Calculated properties

Formula  Space group  Method  Result
cubic InYb  Pm3̄m, no. 221  r²SCAN  elastic constant (C11) 58.8 GPa; elastic constant (C12) 41.3 GPa; elastic constant (C44) 46.6 GPa
triclinic C₁₆H₄F₁₀N₄  P1̄, no. 2  r2SCAN+rVV10  elastic constant (C11) 22.7 GPa; elastic constant (C12) 14.6 GPa; elastic constant (C13) 10.1 GPa; elastic constant (C22) 29.8 GPa; elastic constant (C23) 10.9 GPa; elastic constant (C33) 28.6 GPa
monoclinic MoSr₃O₆  P2₁/c, no. 14  r²SCAN  elastic constant (C11) 179 GPa; elastic constant (C12) 101 GPa; elastic constant (C13) 73.2 GPa; elastic constant (C22) 190 GPa; elastic constant (C23) 65.6 GPa; elastic constant (C33) 196 GPa
HfMn3  P3m1  r²SCAN  elastic constant (C11) 202 GPa; elastic constant (C12) 25.8 GPa; elastic constant (C13) 20.6 GPa; elastic constant (C33) 206 GPa; elastic constant (C44) 74.3 GPa; elastic constant (C14) 0.5 GPa
orthorhombic InZnAg₂Ca  Imm2, no. 44  r²SCAN  elastic constant (C44) 21.0 GPa; elastic constant (C55) 25.2 GPa; elastic constant (C66) 24.3 GPa
Sc3IrCu2  P-3m1  r²SCAN  elastic constant (C11) 189 GPa; elastic constant (C12) 88.6 GPa; elastic constant (C13) 81.0 GPa; elastic constant (C33) 195 GPa; elastic constant (C44) 43.3 GPa; elastic constant (C14) -9.2 GPa
monoclinic Sr₂Ba₃Si₂N₆  C2/c, no. 15  r²SCAN  elastic constant (C11) 149 GPa; elastic constant (C12) 64.6 GPa; elastic constant (C13) 50.9 GPa; elastic constant (C22) 95.1 GPa; elastic constant (C23) 65.0 GPa; elastic constant (C33) 142 GPa
cubic Ti₃Cr₂Ca₃O₁₂  Ia3̄d, no. 230  r2SCAN+U  elastic constant (C11) 241 GPa; elastic constant (C12) 78.4 GPa; elastic constant (C44) 62.1 GPa
Ca3Co3N5  P-1  r²SCAN  elastic constant (C24) -6.0 GPa; elastic constant (C25) -5.2 GPa; elastic constant (C26) 7.5 GPa; elastic constant (C34) 8.6 GPa; elastic constant (C35) -25.4 GPa; elastic constant (C36) 5.2 GPa
tetragonal PdRh₄Zr₅  P4/mmm, no. 123  r²SCAN  elastic constant (C11) 186 GPa; elastic constant (C12) 175 GPa; elastic constant (C13) 143 GPa; elastic constant (C33) 230 GPa; elastic constant (C44) 37.7 GPa; elastic constant (C66) 40.2 GPa
hexagonal ordered Hf₀.₅Ti₀.₅As  P6̄m2, no. 187  r²SCAN  elastic constant (C11) 197 GPa; elastic constant (C12) 85.0 GPa; elastic constant (C13) 96.9 GPa; elastic constant (C33) 219 GPa; elastic constant (C44) 121 GPa
hexagonal WPr₃O₆Cl₃  P6₃/m, no. 176  r²SCAN  elastic constant (C11) 180 GPa; elastic constant (C12) 71.3 GPa; elastic constant (C13) 56.8 GPa; elastic constant (C33) 223 GPa; elastic constant (C44) 51.5 GPa